At the HSE06 level, an Au interstitial defect (Au_i) in non-crystalline InGaZnO4 (site-averaged) (remark: this method missed its lab check; a learned potential made the glass; only 2 of 6 sites gave a value) shows an Et − EV, vertical transition +3 → +2 of 2.67 eV, a vertical trap depth below the conduction band edge for q = +3 → +2 of 0.03 eV, an Et − EV, vertical transition +1 → +2 of -0.15 eV and a vertical trap depth below the conduction band edge for q = +1 → +2 of 2.80 eV.
According to HSE06, a B interstitial defect (B_i) in non-crystalline AlN (site-averaged) (remark: this method missed its lab check in oxides; a learned potential made the glass) has an Et − EV, vertical transition +2 → +3 of 0.17 eV, a vertical trap depth below the conduction band edge for q = +2 → +3 of 3.38 eV, an Et − EV, vertical transition +2 → +1 of 2.94 eV and a vertical trap depth below the conduction band edge for q = +2 → +1 of 0.60 eV.